Cu$_{3}$Ag$_{4}$Co (space group P3m1, #156) / r2SCAN / conventional cell volume (Z = 1): 116.4 Å³
BaS (space group Pm$\bar{3}$m, #221) / r²SCAN+rVV10 / conventional cell volume (Z = 1): 55.36 Å³ / volume per atom: 27.68 Å³
Ga$_{4}$Cd$_{3}$PtSr$_{2}$ (space group P$\bar{4}$m2, #115) / HISS / conventional cell volume: 229.8 Å³ / number of atoms in the cell: 10
Ag$_{2}$PdSc$_{8}$ (space group C2/m, #12) / r2SCAN / conventional cell volume (22 atoms): 480.3 Å³
Ga$_{4}$Ni$_{6}$Mg$_{9}$O$_{21}$ (space group P1, #1) / HSE06 / conventional cell volume: 381.6 Å³ / number of formula units Z: 1
SiB$_{2}$O$_{5}$ (space group Cc, #9) / PBE / conventional cell volume: 395.2 Å³ / number of formula units Z: 4
V$_{53}$Th (space group Pm$\bar{3}$m, #221) / PBEsol / conventional cell volume: 710.6 Å³ / number of atoms in the cell: 54 / volume per atom: 13.16 Å³
Zn$_{2}$BF$_{4}$As (space group Cc, #9) / r²SCAN+rVV10 / conventional cell volume: 519.0 Å³ / number of atoms in the cell: 32 / volume per atom: 16.22 Å³
ZnBiO$_{2}$F (space group P4mm, #99) / r²SCAN+rVV10 / conventional cell volume: 70.65 Å³ / number of formula units Z: 1
kesterite-type SnZnCu$_{2}$Se$_{4}$ / PET-OMAD-S (machine-learned potential) / conventional cell volume: 362.0 Å³ / number of formula units Z: 2
AgTaW2Mo4 (space group P4/mmm) / PET-MAD-S 1.6 (machine-learned potential) / conventional cell volume (8 atoms): 129.2 Å³
P$_{2}$O$_{3}$ (space group Pccn, #56) / PBEsol (remark: doubtful) / conventional cell volume: 300.4 Å³ / number of formula units Z: 4
NbLiNCl (space group P$\bar{6}$m2, #187) / PBE+D3(BJ) / conventional cell volume (Z = 2): 101.4 Å³
Sn$_{2}$TlMn$_{3}$Ti$_{6}$ (space group Cmmm, #65) / HSE06 / conventional cell volume: 387.0 Å³ / number of formula units Z: 2
AgTlTe$_{2}$ (space group I$\bar{4}$m2, #119) / RPBE / conventional cell volume: 256.2 Å³ / number of atoms in the cell: 8
CuPt-ordered Ga$_{2}$PAs (space group R3m, #160) / LDA / conventional cell volume (hexagonal axes): 253.4 Å³ / number of formula units Z: 3
Y$_{2}$BaCl$_{8}$ (space group C2/c, #15) / r²SCAN+rVV10 / conventional cell volume: 1174 Å³ / number of formula units Z: 4 / volume per atom: 26.69 Å³
BeCd$_{2}$SeTe$_{2}$ (space group Imm2, #44) / PET-OMAD-S (machine-learned potential) / conventional cell volume (Z = 2): 333.0 Å³
Mn$_{3}$W$_{4}$ (space group R$\bar{3}$m, #166) / r2SCAN (remark: doubtful) / conventional cell volume (hexagonal axes, Z = 3): 311.9 Å³
PbSi$_{6}$C$_{3}$Ge$_{4}$ (space group R3m, #160) / r2SCAN / conventional cell volume (hexagonal axes): 736.5 Å³ / number of atoms in the cell: 42 / volume per atom: 17.54 Å³
PtPd (space group P4/nmm, #129) / LDA / conventional cell volume (8 atoms): 116.1 Å³
Ge$_{4}$Si$_{5}$C$_{3}$ (space group Pm, #6) / PBEsol / conventional cell volume (12 atoms): 190.5 Å³ / volume per atom: 15.87 Å³
Cr$_{3}$C (space group Cmcm, #63) / r2SCAN / conventional cell volume: 162.4 Å³ / number of atoms in the cell: 16 / volume per atom: 10.15 Å³
Zn$_{2}$SiO$_{4}$ phase II / PET-OMat-S (machine-learned potential) / conventional cell volume (28 atoms): 330.7 Å³
AlSc$_{3}$NiS$_{7}$ (space group P6$_{3}$, #173) / r2SCAN / conventional cell volume: 482.4 Å³ / number of formula units Z: 2 / volume per atom: 20.10 Å³
GaCo$_{15}$Ba$_{16}$O$_{48}$ (space group P$\bar{1}$, #2) / r²SCAN+U / conventional cell volume: 1071 Å³ / number of formula units Z: 1
SrAg2Zn (space group R3m) / vdW-DF-cx / conventional cell volume (hexagonal axes): 284.0 Å³ / number of formula units Z: 3
Br$_{4}$I$_{3}$Cl (space group Imm2, #44) / r²SCAN+D3(BJ) (remark: doubtful: it relaxed to a cell whose proportions differ from the given one's by over 8%) / conventional cell volume: 564.2 Å³ / number of atoms in the cell: 16
GaIr$_{4}$La$_{2}$Si$_{3}$ (space group P$\bar{4}$m2, #115) / r2SCAN / conventional cell volume (10 atoms): 178.4 Å³
Ba8Mo8O31(O2) (space group P1) / r2SCAN / conventional cell volume (49 atoms): 810.0 Å³
LaPdMnGe2 (space group I-4m2) / r2SCAN / conventional cell volume (Z = 2): 195.6 Å³ / volume per atom: 19.56 Å³
CrMn$_{8}$ (space group I4/mmm, #139) / PBEsol / conventional cell volume: 190.0 Å³ / number of atoms in the cell: 18 / volume per atom: 10.56 Å³